First-principles data

With r2SCAN+rVV10 and r2SCAN, we obtain for WMo3Se8 in P-6m2 an elastic constant (C11) of 190 GPa, an elastic constant (C12) of 45.1 GPa, an elastic constant (C13) of 11.3 GPa, an elastic constant (C33) of 48.0 GPa and an elastic constant (C44) of 15.8 GPa.
With DFT-r2SCAN, we obtain for Ir2ZnGe in P4/mmm a reflectance (450 nm) of 50 %, a reflectance (550 nm) of 51 %, a reflectance (633 nm) of 51 % and a reflectance (650 nm) of 52 %.
With DFT-r2SCAN, we obtain for Yb3BiRu4O14 in R-3m, No. 166 a sizes of spin moments (with spin-orbit coupling, Yb) of 0.69 μB, a sizes of spin moments (with spin-orbit coupling, Ru) of 1.17 μB and a net spin moment (with spin-orbit coupling) of 0.55 μB per formula unit.
With DFT-r2SCAN, we obtain for CaAu4In5 in C2/m, No. 12 an interband ε2 (0.5 eV) of 79, an interband ε2 (0.75 eV) of 75, an interband ε2 (1 eV) of 64, an interband ε2 (1.25 eV) of 44, an interband ε2 (1.5 eV) of 36 and an interband ε2 (2 eV) of 22.
Calculations on AgCu3O2 in R-3m with DFT-r2SCAN yield a gap slope with pressure of 10.7 meV/GPa, a calculated gap slope with log volume of -0.91 eV, a calculated least direct gap slope with log volume of -1.20 eV and a hydrostatic bulk modulus of 84.5 GPa.
With DFT-HSE06, we obtain for Ca5VO6 in C2/m, No. 12 a free path beyond which half of the heat is carried at 300 K by the Boltzmann equation in HSE06 of 63.2 nm and a share of the heat-carrying phonons' scattering that is by four-phonon collisions at 300 K by the Boltzmann equation in HSE06 of 7.5 %.
With r2SCAN+rVV10, we obtain for Sn3Sb in P4/mmm, No. 123 an elastic constant (C11) of 86.1 GPa, an elastic constant (C12) of 68.0 GPa, an elastic constant (C13) of 18.8 GPa, an elastic constant (C33) of 141 GPa, an elastic constant (C44) of 12.6 GPa and an elastic constant (C66) of 59.1 GPa.
Calculations on a (10-11)-oriented surface of Tl2MgNiAl14F48 in R3m, No. 160 with DFT-r2SCAN (remark: may be polar) yield a surface energy of 0.88 J/m2.